crystal	symmetry	method	volume of the unit cell [Å³]	number of formula units Z
PdAg4Zn15	P4/mmm	DFT-r2SCAN	291.2	1